Simulation summary

Task: estimate the r2SCAN+U+rVV10 result for potassium chromium tin chloride (KCrSn2Cl8) (P-1).
Answer: site-projected magnetic moment of Cr 2.72 μB